First-principles data

tetragonal SrNbRuAs2 (space group I-4m2) was studied in r²SCAN, where its energy of formation equals -0.77 eV/atom.
Within PET-OMat-S (machine-learned potential), tetragonal ordered FeSn0.8Si0.2 (space group P4/mmm) is found to have an energy of formation of 0.20 eV/atom.
Within vdW-DF-C09, tetragonal ordered Cd0.5Zn0.5Te (space group P-4m2) is found to have an energy of formation of -0.27 eV/atom.
orthorhombic Rh4ZnAl3 (space group Pmmm) was studied in r²SCAN, where its energy of formation equals -1.03 eV/atom.
rhombohedral Sr2CaPd3Pt6 (space group R-3m) was studied in r²SCAN, where its energy of formation equals -0.73 eV/atom.
trigonal SrCaMgH6 (space group P-3m1) (2/2 superlattice) was studied in PET-OMat-S (machine-learned potential), where its energy of formation equals -0.43 eV/atom.
Within r²SCAN, hexagonal molybdenum phosphide is found to have an energy of formation of -0.70 eV/atom.
monoclinic Na4EuSi2Po6 (space group C2) was studied in r2SCAN+rVV10, where its energy of formation equals -0.70 eV/atom.
orthorhombic red lead (Pb3O4) (space group Pbam) was studied in r²SCAN, where its energy of formation equals -1.13 eV/atom. Experimentally, Pb3O4 (P42/mbc) has a formation enthalpy of -718 kJ/mol (298 K).
Within r²SCAN, ZrNb2N3 (space group P63/mmc) is found to have an energy of formation of -1.45 eV/atom.
orthorhombic Mo3NiPt2 (space group Cmmm) was studied in r²SCAN, where its energy of formation equals -0.18 eV/atom.
Within r²SCAN, rhombohedral Ti2Au2C (space group R-3m) is found to have an energy of formation of -0.65 eV/atom.
Within r2SCAN+rVV10, Pr2Au5Zn5 (space group Cmmm) is found to have an energy of formation of -0.53 eV/atom.
Within r²SCAN, trigonal InTi4N5 (space group P-3m1) is found to have an energy of formation of -1.44 eV/atom.
Within optB86b-vdW, Y3O3(OH)Se (space group C2) is found to have an energy of formation of -3.05 eV/atom.
Within r²SCAN, tetragonal BaNiN (space group P4/mmm) is found to have an energy of formation of -0.58 eV/atom.